Compound & Space group & Theory & Effective density of valence states at 300 K [per cm³] & Distance to the next valence band of its spin [eV] & Distance to the valence top of the other spin [eV] \\
\hline
CrO8Rb3 & I-42m & r²SCAN & 9.5e+20 & 0.14 & 0.00 \\
KCuVCl5 & C2/c & r2SCAN+U & 3.3e+19 & 0.09 & 0.27 \\